(110) orthorhombic ErZn2 surface [Imma, #74], 3.7 Å film; DFT (PBEsol); workfunction 3.16 eV